r2SCAN+rVV10 gives orthorhombic RuBr₂F (Immm) a net magnetization of 0.13 T and an electron spin polarisation at ε_F of -100 %.

r2SCAN+rVV10 with HSE06 band edges predicts that orthorhombic BaB₂Se₆(001) covered by bcc W(110) (remark: this method failed a lab check: a barrier's change between two metals on one substrate) has a Schottky barrier height for electrons of 1.61 eV and a Schottky barrier height for holes of 0.98 eV.

r2SCAN gives cubic Mn₃SnC (Pm3̄m) a manganese 3d density of states at the Fermi energy per eV per manganese atom of 0.99, a tin 5s density of states at the Fermi energy per eV per tin atom of 0.024, a tin 5p density of states at the Fermi energy per eV per tin atom of 0.39 and a carbon 2p density of states at the Fermi energy per eV per carbon atom of 0.15.

r2SCAN+rVV10 predicts that hexagonal Ca₃As₂P (P6̄2m) has an energy separation between the two highest valence bands of 0.00 eV.